Computed values

r²SCAN predicts that the (0 0 1) face of YbRh₂Ge₂ (ytterbium rhodium germanide) [I4/mmm] (outermost layer Yb, subsurface Ge and, on the other side, outermost layer Ge, subsurface 2 Rh) has an average surface energy of 1.21 J m-2 and a mean surface stress (fxx + fyy)/2 (tension positive) of 0.1 N/m.